First-principles data

* In6AuNiCoPd [Pm, #6]: PBEsol conventional cell volume (Z = 1) 189.4 Å³
* NbWS2Se2 [P3m1]: PBE+D3(BJ) unit cell volume (6 atoms) 114.9 Å³
* Sn15TcGe31Si16S [P1, #1]: r2SCAN unit-cell volume (64 atoms) 1560 Å³
* CrRuO3 [R3c]: PBE (remark: not the ground state) volume of the unit cell (hexagonal axes, 30 atoms) 304.5 Å³
* ZnAgMg2Ba [I4mm, #107]: SOGGA volume of the conventional unit cell (Z = 2) 251.4 Å³, volume per atom 25.14 Å³
* MnPt2Ga [Fm-3m]: LDA unit-cell volume 225.3 Å³, number of atoms in the cell 16, volume per atom 14.08 Å³
* β-AlCuO2: PBEsol cell volume 174.4 Å³, number of formula units Z 4
* Hg3SnSe2Te2 [Cmm2, #35]: BEEF-vdW unit cell volume 563.7 Å³, number of atoms in the cell 16
* Mo5Ta4Ti [P4/mmm, #123]: r2SCAN conventional cell volume 164.6 Å³, number of formula units Z 1
* PdCoTe4 [C2/m, #12]: r2SCAN+rVV10 volume of the conventional unit cell 282.8 Å³, number of formula units Z 2, volume per atom 23.57 Å³
* Sn2SrAs2 [R-3m, #166]: r2SCAN+rVV10 cell volume V (hexagonal axes, 15 atoms) 412.7 Å³, volume per atom 27.51 Å³
* Hf2AuC [Pmmn]: r2SCAN unit cell volume (Z = 2) 130.8 Å³, volume per atom 16.35 Å³